Calculated properties

Co2CaS4 (space group No. 227) by r2SCAN -> volume of the unit cell 1033 Å³, number of atoms in the cell 56
AsSeBr (space group No. 186) by vdW-DF-C09 -> volume of the unit cell 155.4 Å³, number of formula units Z 2
Al2Nb2Zr (space group No. 127) by HSE06 -> volume of the conventional unit cell (10 atoms) 179.3 Å³, volume per atom 17.93 Å³
W2VCN2 (space group No. 156) by PET-MAD-S 1.6 (machine-learned potential) -> unit cell volume 58.89 Å³, number of formula units Z 1
CCl4 (space group I-42m) by LDA -> cell volume V 218.4 Å³, number of atoms in the cell 10
NaScSnO4 (space group Pmc21) by r2SCAN+rVV10 -> volume of the conventional unit cell 329.6 Å³, number of formula units Z 4, volume per atom 11.77 Å³
HfZrBa2O6 (space group No. 123) by MACE-MPA-0+D3(BJ) (machine-learned potential) -> cell volume V 149.0 Å³, number of atoms in the cell 10, volume per atom 14.90 Å³
PbTe (space group No. 194) by PET-OMat-S (machine-learned potential) -> unit cell volume (Z = 2) 144.1 Å³
MoNb2CN2 (space group P3m1) by PBEsol -> conventional cell volume (Z = 1) 62.94 Å³
Sn2CaSrO6 (space group No. 26) by SevenNet-l3i5 (machine-learned potential) -> unit cell volume (20 atoms) 266.8 Å³
BeF2 (space group No. 225) by PET-OMat-S (machine-learned potential) -> cell volume (Z = 4) 95.54 Å³
Ni2Co2RuSi10 (space group No. 160) by PET-OMat-S (machine-learned potential) -> volume of the conventional unit cell (hexagonal axes) 606.3 Å³, number of atoms in the cell 45, volume per atom 13.47 Å³
chalcopyrite GaAgS2 by r2SCAN -> cell volume 343.8 Å³, number of atoms in the cell 16, volume per atom 21.49 Å³
RhNiSr2O6 (space group No. 225) by r2SCAN+U -> cell volume V (Z = 4) 480.8 Å³, volume per atom 12.02 Å³
Rb2TlCO3F (space group P21/m) by r2SCAN -> unit cell volume (16 atoms) 300.3 Å³
TiHf3O8 (space group No. 65) by SevenNet-0 (machine-learned potential) -> volume of the unit cell 252.5 Å³, number of formula units Z 2, volume per atom 10.52 Å³
HfNbMo2 (space group Fm-3m) by PBEsol -> volume of the conventional unit cell 270.4 Å³, number of atoms in the cell 16, volume per atom 16.90 Å³
Al4GaP5 (space group No. 44) by GFN1-xTB (tight binding) -> volume of the conventional unit cell 432.6 Å³, number of formula units Z 2
MgSb2O6 (space group No. 162) by HSE06 -> cell volume 105.2 Å³, number of formula units Z 1
In2Au (space group No. 140) by PBEsol -> cell volume 260.0 Å³, number of atoms in the cell 12, volume per atom 21.66 Å³
NpGe3 (space group No. 123) by r2SCAN -> conventional cell volume (4 atoms) 77.44 Å³
C4H5CoN9 (space group No. 14) by r2SCAN+rVV10 -> cell volume 780.5 Å³, number of atoms in the cell 76
PdCs2Br4 (space group No. 64) by r2SCAN -> unit cell volume (28 atoms) 1051 Å³
MnP-type VAs by PBEsol -> unit cell volume (Z = 4) 117.6 Å³